We ran DFT (PBEsol) on trigonal InGaNAs in P3m1 and found that its unit-cell volume (4 atoms) is 74.77 Å³.
We ran HSEsol on Ca2Pd5PtAl4 in Cmmm and found that its cell volume (24 atoms) is 416.2 Å³.
When tetragonal Mo2RuIr5Al4 in I4/mmm is calculated with PET-OMAD-S (machine-learned potential), the unit cell volume is 328.6 Å³, the number of atoms in the cell is 24 and the volume per atom is 13.69 Å³.
We ran PET-MAD-S 1.6 (machine-learned potential) on elpasolite Cs2LiYCl6 in Fm-3m and found that its unit-cell volume (40 atoms) is 1156 Å³ and its volume per atom is 28.89 Å³.